[r2SCAN+rVV10] LiGaS2 (space group Pna21): volume of the conventional unit cell (16 atoms) = 316.5 Å³
[HSE06] TiCuAl2 (space group I-4m2): volume of the unit cell (Z = 2) = 119.1 Å³
[PET-OMat-S (machine-learned potential)] As2S2Te (space group I41md): unit cell volume (20 atoms) = 654.1 Å³
[PET-OMAD-S (machine-learned potential)] Na7LiSe4 (space group P-43m): unit-cell volume = 300.2 Å³, number of formula units Z = 1
[PBEsol] GeYSbS4 (space group I-4m2): cell volume V = 314.4 Å³, number of atoms in the cell = 14
[SevenNet-0 (machine-learned potential)] SrNi2Sb2 (space group I4/mmm): cell volume V (Z = 2) = 216.9 Å³
[r²SCAN] Be2GeSiN4 (space group Pmn21): conventional cell volume = 140.3 Å³, number of formula units Z = 2
[r²SCAN] SrPd3Ag2 (space group P6/mmm): unit cell volume = 117.7 Å³, number of atoms in the cell = 6
[PET-OMat (a learned potential that was trained on PBE), at its own relaxed structure and not DFT's] B2 PdAl: volume of the unit cell = 29.12 Å³, number of formula units Z = 1
[r²SCAN] HfSi2O6 (space group P4_2/mnm): unit cell volume = 167.6 Å³, number of formula units Z = 2
[r2SCAN+rVV10] Al4NiZn3 (space group P4/mmm): unit cell volume (8 atoms) = 114.8 Å³
[SevenNet-l3i5 (machine-learned potential)] RhCoIr2 (space group C2/m) (remark: not the ground state): volume of the conventional unit cell = 109.4 Å³, number of formula units Z = 2
[PBEsol] CoAuIn (space group Imma): unit cell volume = 215.2 Å³, number of formula units Z = 4
[r2SCAN+rVV10] CuPt (space group P4/mmm): unit cell volume = 26.78 Å³, number of formula units Z = 1
[MACE-MPA-0 (machine-learned potential)] PtNi2Ga (space group I-4m2): unit cell volume (Z = 2) = 102.4 Å³
[r²SCAN] La6BiSe3 (space group P2_1/m): unit-cell volume = 670.8 Å³, number of atoms in the cell = 20
[MACE-MPA-0 (machine-learned potential)] rock-salt EuO: cell volume V (8 atoms) = 131.4 Å³
[PBEsol] TiN (space group P-62m): unit cell volume = 61.51 Å³, number of formula units Z = 3
[EAM (force field)] FeCo2Pd (space group P4mm): unit-cell volume = 49.13 Å³, number of atoms in the cell = 4
[PBEsol] FePtNi2B2 (space group Fmm2): unit cell volume = 228.1 Å³, number of atoms in the cell = 24
[r²SCAN] MnNb35N18 (space group P1): conventional cell volume = 724.7 Å³, number of atoms in the cell = 54
[r²SCAN] Ba2Fe2O5 (space group R-3m): unit-cell volume (hexagonal axes) = 445.0 Å³, number of formula units Z = 3
[r²SCAN] cinnabar (HgS) (space group P3221): cell volume V = 152.1 Å³, number of atoms in the cell = 6
[PBE] NiAs-type CoS (space group P6_3/mmc): unit-cell volume = 49.80 Å³, number of atoms in the cell = 4, volume per atom = 12.45 Å³